DFT results

crystal & space group & method & remark & result & measured \\
\hline
yttrium aluminum oxide YAlO3 & Pmc2_1 & r2SCAN meta-GGA & - & refractive indices for light polarised (along a) 1.946; refractive indices for light polarised (along b) 1.899; refractive indices for light polarised (along c) 1.929 & YAlO3 (orthorhombic, Pnma): refractive index = 1.938 (single crystal, at 589 nm, birefringent); YAlO3 (perovskite): refractive index = 1.94 (emission peak 347 nm) \\
rhodium platinum antimonide RhPt3Sb4 & P2/m & r2SCAN meta-GGA & - & density 11.96 g/cm³; energy above competing phases 10 meV/atom; cohesive energy 4.53 eV/atom; states at Fermi level 0.41 per eV per atom & - \\
Rb3La2PaS6 & C2/m & r2SCAN+rVV10 & - & nearest neighbours (Pa–S) 2.80 Å; nearest neighbours (La–S) 2.92 Å; nearest neighbours (Rb–S) 3.30 Å & - \\
Li2NiP2O7 & P2_1 & HSE06 hybrid DFT & - & calculated band gap 5.88 eV & - \\
SrLa7Cu4Sn4O24 & Pm & r2SCAN meta-GGA & - & log moment slope with log volume 0.19; hydrostatic bulk modulus 144 GPa & - \\
Rb2Li2SiO4 & P-1 & r2SCAN, quasi-harmonic to first order & - & mean linear thermal expansion at 300 K by r2SCAN 21.5 10⁻⁶/K; mean Grüneisen parameter at 300 K by r2SCAN 1.40; thermal pressure coefficient at 300 K by r2SCAN 3.00 MPa/K & - \\
intermetallic Mg3Mn2FePt6 & Cmmm & r2SCAN meta-GGA & not the ground state & mean distance from Mn to its 12 nearest neighbours 2.763 Å & - \\
calcium lanthanum sulfide CaLa2S4 & I-42d & r2SCAN meta-GGA & - & largest shear thickness coupling k2 2.6 %; largest clamped film e31f 0.53 C/m²; largest harvesting figure 1.4 GPa & - \\
Ba2Ti6O11N2 & Cm & r2SCAN meta-GGA & - & mean electron mass 5.30 m_e & - \\
LaAsS & I4/mmm & HSE06 hybrid DFT & - & calculated band gap 0.00 eV & - \\
sodium iron technetium oxide NaFeTc2O8 & C2/m & r2SCAN+U & - & site moments (Fe) 3.44 μB; site moments (Tc) -0.19 μB & - \\
strontium arsenide SrAs & Immm & r2SCAN+rVV10 & - & energy above hull 92 meV/atom; cohesive energy 3.71 eV/atom; density 4.18 g/cm³ & - \\